DFT results

Ca3IrO6 (#14); HSE06; calculated least direct gap 1.84 eV
AgZrCl5 (#15); r2SCAN+rVV10; calculated least direct gap 2.76 eV
CsRbCuBr4 (#11); HSE06; calculated least direct gap 1.57 eV
CsSbBr4 (#14); r2SCAN+rVV10; calculated least direct gap 2.00 eV; calculated band gap with spin-orbit coupling 1.94 eV